crystal  space group  method  result
K$_{2}$Rb$_{4}$SbAs  P$\bar{6}$m2  r²SCAN+rVV10  electric field gradient V$_{zz}$ at Sb 4.99 ×10²¹ V/m²; asymmetry parameter η of the Sb EFG tensor 0.00; magnitude of the Sb quadrupole coupling constant 65.6 MHz; highest nuclear quadrupole resonance frequency of antimony 19.7 MHz; electric field gradient V$_{zz}$ at As 0.30 ×10²¹ V/m²; asymmetry parameter η of the As EFG tensor 0.00
C$_{23}$H$_{15}$NO  P$\bar{1}$  r²SCAN+rVV10  electric field gradient V$_{zz}$ at O -17.7 ×10²¹ V/m²; asymmetry parameter η of the O EFG tensor 0.15; magnitude of the O quadrupole coupling constant 10.9 MHz; highest nuclear quadrupole resonance frequency of oxygen 3.26 MHz; electric field gradient V$_{zz}$ at N -10.4 ×10²¹ V/m²; asymmetry parameter η of the N EFG tensor 0.45
Np$_{3}$LiCs$_{3}$Se$_{8}$  R$\bar{3}$m  r²SCAN+rVV10  electric field gradient V$_{zz}$ at Cs -12.2 ×10²¹ V/m²; asymmetry parameter η of the Cs EFG tensor 0.62; magnitude of the Cs quadrupole coupling constant 1.01 MHz; highest nuclear quadrupole resonance frequency of cesium 0.209 MHz; electric field gradient V$_{zz}$ at Li 0.024 ×10²¹ V/m²; asymmetry parameter η of the Li EFG tensor 0.08
Sn$_{3}$AlIn$_{2}$Y$_{2}$  Pmmm  r²SCAN  electric field gradient V$_{zz}$ at Y -0.61 ×10²¹ V/m²; asymmetry parameter η of the Y EFG tensor 0.48; electric field gradient V$_{zz}$ at In 9.36 ×10²¹ V/m²; asymmetry parameter η of the In EFG tensor 0.45; magnitude of the In quadrupole coupling constant 175 MHz; highest nuclear quadrupole resonance frequency of indium 28.6 MHz
Pb2Cd(BO3)2  C2/m  r²SCAN  electric field gradient V$_{zz}$ at Pb -15.4 ×10²¹ V/m²; asymmetry parameter η of the Pb EFG tensor 0.73; electric field gradient V$_{zz}$ at Cd 11.7 ×10²¹ V/m²; asymmetry parameter η of the Cd EFG tensor 0.27; electric field gradient V$_{zz}$ at B 2.62 ×10²¹ V/m²; asymmetry parameter η of the B EFG tensor 0.18
As$_{2}$Te$_{2}$S  R$\bar{3}$m  r²SCAN+rVV10  electric field gradient V$_{zz}$ at As 0.53 ×10²¹ V/m²; asymmetry parameter η of the As EFG tensor 0.00; magnitude of the As quadrupole coupling constant 3.97 MHz; highest nuclear quadrupole resonance frequency of arsenic 1.99 MHz; electric field gradient V$_{zz}$ at Te -7.08 ×10²¹ V/m²; asymmetry parameter η of the Te EFG tensor 0.00
NaSrBiBr6  P-31c  r²SCAN+rVV10  electric field gradient V$_{zz}$ at Na 0.096 ×10²¹ V/m²; asymmetry parameter η of the Na EFG tensor 0.00; magnitude of the Na quadrupole coupling constant 0.242 MHz; highest nuclear quadrupole resonance frequency of sodium 0.121 MHz; electric field gradient V$_{zz}$ at Sr 1.68 ×10²¹ V/m²; asymmetry parameter η of the Sr EFG tensor 0.00
BiMgCaI  R$\bar{3}$m  r²SCAN+rVV10  electric field gradient V$_{zz}$ at Ca 0.28 ×10²¹ V/m²; asymmetry parameter η of the Ca EFG tensor 0.00; magnitude of the Ca quadrupole coupling constant 0.277 MHz; highest nuclear quadrupole resonance frequency of calcium 0.059 MHz; electric field gradient V$_{zz}$ at Mg 0.051 ×10²¹ V/m²; asymmetry parameter η of the Mg EFG tensor 0.00